First-principles data

[r2SCAN+rVV10, harmonic] BeSb2Sn (space group I-42d, #122): root-mean-square displacement of Sn along one axis at 298 K by r2SCAN with dispersion forces = 0.101 Å